r2SCAN+rVV10 predicts that RbEuZnS3 (space group Cmcm) has a magnetic moment of 6.0 μB per formula unit. r²SCAN gives LaYO2(O2) (space group P21/m) a magnetic moment of 0.00 μB/formula unit.